Computed values

HSE predicts that cotunnite (lead(II) chloride) has a cell volume V (Z = 4) of 332.5 Å³ and a volume per atom of 27.71 Å³.
GGA-PBEsol gives D022 niobium trialuminide a cell volume of 125.0 Å³ and a number of formula units Z of 2.
r²SCAN+rVV10 gives Sr<sub>2</sub>GaGeP (P2<sub>1</sub>/m) a cell volume (10 atoms) of 280.6 Å³ and a volume per atom of 28.06 Å³.
r²SCAN+D3(BJ) gives vanadium disulfide (P6<sub>3</sub>/mmc) a unit cell volume (12 atoms) of 206.9 Å³.
r²SCAN+D3(BJ)+SOC gives InGaTeS<sub>2</sub> (Cmc2<sub>1</sub>) a volume of the conventional unit cell of 509.1 Å³ and a number of formula units Z of 4.
PET-OMAD-S (machine-learned potential) predicts that GaScAl<sub>2</sub>N<sub>4</sub> (Cm) has a unit cell volume (16 atoms) of 149.3 Å³.
WC predicts that HgBiOSe (C2) has a unit cell volume (Z = 4) of 345.3 Å³.
r²SCAN+rVV10 gives Sc<sub>4</sub>As<sub>2</sub>S<sub>3</sub> (I4/mmm) a cell volume (18 atoms) of 376.0 Å³.
r²SCAN predicts that (SCl<sub>2</sub>)(POCl<sub>3</sub>) (P2<sub>1</sub>/m) has a unit cell volume of 450.7 Å³ and a number of atoms in the cell of 16.
GFN1-xTB (tight binding) gives Sn2Si3CGe4 (Cm) a cell volume V of 425.6 Å³ and a number of formula units Z of 2.
r²SCAN gives RbAg<sub>2</sub>TlSe<sub>2</sub> (Pmma) a conventional cell volume of 337.4 Å³ and a number of atoms in the cell of 12.
LAK gives WC-type tantalum monocarbide (P-6m2) a unit cell volume of 23.58 Å³ and a number of formula units Z of 1.
MACE-MPA-0 (machine-learned potential) predicts that FeCo<sub>3</sub>Al<sub>2</sub> (P4/mmm) has a volume of the unit cell (Z = 1) of 69.99 Å³ and a volume per atom of 11.67 Å³.
LDA predicts that HfZr<sub>2</sub>C (Cmmm) has a cell volume (8 atoms) of 141.1 Å³.
HSE predicts that NbCr<sub>3</sub> (Immm) has a unit-cell volume of 102.9 Å³ and a number of atoms in the cell of 8.
GFN1-xTB (tight binding) predicts that WPtS<sub>4</sub> (P-6m2) has a unit cell volume (6 atoms) of 100.1 Å³.